- rhombohedral BaPa$_{4}$O$_{10}$ in R$\bar{3}$m: DFT (r2SCAN) nearest neighbours (Pa–O) 2.03 Å, nearest neighbours (Ba–O) 2.64 Å